Computed values

Calculations on rubidium cerium cadmium sulfide (Rb3Ce2CdS6) in No. 12 with r2SCAN+rVV10 yield a net moment of 0.00 μB/formula unit.
With HISS, we obtain for hexagonal Gd2O3 in P-3m1 (remark: other calculations of this phase find no net moment) a magnetic moment of 14.0 μB/formula unit.
Calculations on iron scandium oxide (FeScO3) in No. 160 with r2SCAN+U+rVV10 yield a total spin moment per formula unit of 0.00 μB.
With r2SCAN+U, we obtain for KO6RuSrTi in No. 216 a total spin moment per formula unit of 0.00 μB.
Calculations on CCl4Ti4 in No. 164 with optB86b-vdW yield a total spin moment per formula unit of 0.00 μB.
Calculations on Li3Cu2HP4O14 in P-1 with r2SCAN+U yield a total magnetic moment per formula unit of 0.00 μB.
With r²SCAN, we obtain for manganese nickel germanide (MnNi3Ge2) in No. 11 a total spin moment of 0.00 μB per formula unit.
Calculations on rubidium cobalt oxide (RbCoO2) in No. 46 with r2SCAN+rVV10 yield a magnetic moment per formula unit of 0.00 μB.